Simulation summary

Crystal, Symmetry, Case, Theory, Remark, Result
PtCu, P-6m2, -, r²SCAN, -, ρλ figure of merit along the worst transport axis 13.9 ×10⁻¹⁶ Ω m²
PtRhTe2, Amm2, -, r²SCAN, -, ⟨V_Bader⟩(Pt) 22.6 Å³; ⟨V_Bader⟩(Rh) 19.6 Å³; ⟨V_Bader⟩(Te) 24.7 Å³
SrCaSb4, Pm, -, r2SCAN+rVV10, -, real part ε1 of the complex permittivity for 633 nm light 12; imaginary part of the dielectric function at 633 nm 22
BiAlPt2Hf2, I-42d, -, r²SCAN, -, Bi 6s electron count per atom (filled states) 1.6; mean energy of the filled bismuth 6s states measured from the valence band edge -11.70 eV; Bi 6p electron count per atom (filled states) 3.6; mean energy of the filled bismuth 6p states measured from the valence band edge -3.52 eV
Ca2OTe, I-42d, -, r2SCAN+D3(BJ), -, atomic volume 23.9 Å³ per atom
Ga8TeSe5S2, P1, "neutral Te-on-Ga antisite (site 6 of 8), 32-atom cell", N12, -, M_tot per cell 0.993 μB; maximum site-projected spin moment 0.283 μB
GaCuF6, R-3, -, r2SCAN shifted to the HSE06 gap, -, refractive index perpendicular to the c axis at 589 nm 1.73; refractive index at 589 nm for light polarized along c 1.76
Ba8Zr3Sb4O24, I4/mmm, -, r²SCAN, -, average electron effective mass 0.59 m_0
InMnRbCl4, P21/m, -, HSE06, -, calculated Eg 3.46 eV
Zr4IrSi4, C2/m, (001) surface, r²SCAN, -, surface energy 1.87 J m-2
IrNiCoTa, Pmmm, -, r²SCAN, -, elastic stiffness C11 394 GPa; elastic stiffness C12 188 GPa; elastic stiffness C13 237 GPa; elastic stiffness C22 387 GPa; elastic stiffness C23 174 GPa; elastic stiffness C33 441 GPa
zincite (zinc oxide), -, S(O), HSE06, the host may rearrange around S_O(+2), total magnetisation (charge state +2) 0 μB